Computed values

Re substituting for Mn in MnAg3Se4 [I-42m] (1 in 4) was studied in PBEsol+DMFT, where its largest lasting moment of a d shell in the paramagnet equals 3.825 μB and its largest instantaneous moment of a d shell equals 3.973 μB.
Within PBEsol+DMFT, NiZrO3 [R-3] is found to have a largest lasting moment of a d shell in the paramagnet of 1.877 μB and a largest instantaneous moment of a d shell of 1.914 μB.
gamma′-trinickel aluminide [Pm-3m] (+3.6% biaxial strain in the (110) plane) was studied in PBEsol+DMFT, where its largest lasting moment of a d shell in the paramagnet equals 0.170 μB, its largest instantaneous moment of a d shell equals 1.009 μB and its mass enhancement of the quasiparticles equals 1.732.
Within PBEsol+DMFT, PtCoAl [C2/m] is found to have a largest lasting moment of a d shell in the paramagnet of 1.094 μB, a largest instantaneous moment of a d shell of 1.652 μB and a mass enhancement of the quasiparticles of 2.636.
Within PBEsol+DMFT, BaSrFe2O6 [P4/mmm] (+4.5% shear strain between [001] and [100]) is found to have a largest lasting moment of a d shell in the paramagnet of 3.758 μB and a largest instantaneous moment of a d shell of 3.920 μB.
CdCo<sub>3</sub>Ca<sub>2</sub> [R-3m] was studied in PBEsol+DMFT, where its largest lasting moment of a d shell in the paramagnet equals 0.778 μB, its largest instantaneous moment of a d shell equals 1.511 μB and its mass enhancement of the quasiparticles equals 2.686.
Within PBEsol+DMFT, Al<sub>2</sub>CuMo [P4/mmm] is found to have a largest lasting moment of a d shell in the paramagnet of 0.350 μB and a largest instantaneous moment of a d shell of 1.717 μB.
ScCo<sub>2</sub>O<sub>6</sub> [P-31m] (on the lattice of Co2BiO6) was studied in PBEsol+DMFT, where its largest lasting moment of a d shell in the paramagnet equals 1.170 μB, its largest instantaneous moment of a d shell equals 1.801 μB and its mass enhancement of the quasiparticles equals 2.465.
Within PBEsol+DMFT, VTiHf<sub>4</sub>N<sub>4</sub> [Cm] is found to have a largest lasting moment of a d shell in the paramagnet of 0.415 μB, a largest instantaneous moment of a d shell of 1.870 μB and a mass enhancement of the quasiparticles of 1.237.
Within PBEsol+DMFT, a substitutional Bi impurity at the Si site (BiSi) in Fe<sub>2</sub>MnSi [Fm-3m] (1 in 8) is found to have a largest lasting moment of a d shell in the paramagnet of 2.860 μB and a largest instantaneous moment of a d shell of 3.161 μB.
Within PBEsol+DMFT, MoNbTaP<sub>3</sub> [R3] is found to have a largest lasting moment of a d shell in the paramagnet of 0.079 μB, a largest instantaneous moment of a d shell of 1.740 μB and a mass enhancement of the quasiparticles of 1.065.
Within PBEsol+DMFT, Ag<sub>14</sub>NiCo [Cmmm] is found to have a largest lasting moment of a d shell in the paramagnet of 1.839 μB and a largest instantaneous moment of a d shell of 1.934 μB.